{"formula": "Ni", "sg": "Fm-3m", "xc": "revPBE+D3", "unit cell volume (4 atoms) [Å³]": 41.52}
{"formula": "Ga2InN2Sb", "sg": "Cm", "xc": "HSE06", "remark": "doubtful: it relaxed to a cell whose proportions differ from the given one's by over 8%", "unit cell volume [Å³]": 206.4, "number of formula units Z": 2, "volume per atom [Å³]": 17.20}
{"formula": "Li2CuAs", "sg": "P6_3/mmc", "xc": "LDA", "unit cell volume (8 atoms) [Å³]": 111.2}
{"formula": "CaMoF6", "sg": "P-1", "xc": "r²SCAN+U", "unit cell volume [Å³]": 136.8, "number of atoms in the cell": 8, "volume per atom [Å³]": 17.10}
{"formula": "GaAl4As5", "sg": "I-4", "xc": "SevenNet-l3i5+D3(BJ) (machine-learned potential)", "unit cell volume (20 atoms) [Å³]": 457.5}
{"formula": "TaIrGe", "sg": "Pnma", "xc": "r2SCAN", "unit cell volume [Å³]": 185.3, "number of atoms in the cell": 12}
{"formula": "RaCdTl", "sg": "P6_3/mmc", "xc": "r2SCAN", "unit cell volume (Z = 4) [Å³]": 434.5, "volume per atom [Å³]": 36.21}
{"formula": "PtICl", "sg": "P-1", "xc": "r²SCAN+rVV10", "unit cell volume [Å³]": 167.2, "number of formula units Z": 2}